r2SCAN run on CuNiSr₂N (space group P4/mmm) finished: energy above the ground-state hull = 83 meV per atom, atomisation energy per atom = 3.72 eV atom⁻¹, Fermi-level density of states = 0.47 per eV per atom, γ_band = 5.60 mJ/(mol K²), volumetric mass density = 5.09 g/cm³
r2SCAN run on ZnNiZrSc (space group F4̄3m) finished: energy above the ground-state hull = 108 meV per atom, atomisation energy per atom = 4.28 eV atom⁻¹, Fermi-level density of states = 0.84 per eV per atom, γ_band = 7.92 mJ/(mol K²), volumetric mass density = 6.28 g/cm³